DFT results

Tl5In2GaSe8 in P-42m
functional: r2SCAN+rVV10
formation energy from the elements: -0.59 eV atom⁻¹

triclinic CaPuO2(SeO3)2 in P-1
functional: r²SCAN
formation energy from the elements: -1.99 eV atom⁻¹

tetragonal titanium gallium carbide Ti6Ga2C in P4/mmm
functional: HSE06
formation energy from the elements: -0.53 eV atom⁻¹

orthorhombic francium palladium fluoride FrPdF5 in Imma
functional: r²SCAN
formation energy from the elements: -1.93 eV atom⁻¹